## NaCaHgSb [F-43m, #216]
r2SCAN+rVV10 results
calculated least direct gap with spin-orbit coupling: 0.43 eV

## PtO2 [R-3m, #166]
r2SCAN+rVV10 results
calculated least direct gap with spin-orbit coupling: 2.27 eV

## SbPS [P1, #1]
r2SCAN+rVV10 results
calculated least direct gap with spin-orbit coupling: 1.31 eV

## NaScSnCl6 [P-31c, #163]
r2SCAN+rVV10 results
calculated least direct gap with spin-orbit coupling: 2.88 eV

## LiAgPbBr4 [Imma, #74]
r2SCAN+rVV10 results
calculated least direct gap with spin-orbit coupling: 2.90 eV

## Al2SiTe6 [C2/c, #15]
r2SCAN+rVV10 results
calculated least direct gap with spin-orbit coupling: 1.50 eV

## PaS2Cl [Cmcm, #63]
r2SCAN+rVV10 results
calculated least direct gap with spin-orbit coupling: 0.53 eV

## Rb2TlBi [P2_1/m, #11]
r2SCAN+rVV10 results
calculated least direct gap with spin-orbit coupling: 0.21 eV

## Ca5Si2Te2 [Cmce]
r2SCAN+rVV10 results
calculated least direct gap with spin-orbit coupling: 1.28 eV

## TlAuTc2O8 [C2/m, #12]
r2SCAN+rVV10 results
calculated least direct gap with spin-orbit coupling: 0.81 eV

## Mg2ZnWO6 [R3, #146]
r2SCAN results
calculated least direct gap with spin-orbit coupling: 3.39 eV

## Ca3SbP [Pnma, #62]
r2SCAN+rVV10 results
calculated least direct gap with spin-orbit coupling: 1.40 eV

## scheelite-type NaIO4
r2SCAN results
calculated least direct gap with spin-orbit coupling: 2.69 eV

## Tl2Sr(SeO4)2 [R-3m, #166]
r2SCAN results
calculated least direct gap with spin-orbit coupling: 4.47 eV

## Cs2Pd3Po4 [Fmmm, #69]
r2SCAN+rVV10 results
calculated least direct gap with spin-orbit coupling: 0.29 eV

## RbCuThSe3 [Cmcm]
r2SCAN+rVV10 results
calculated least direct gap with spin-orbit coupling: 1.95 eV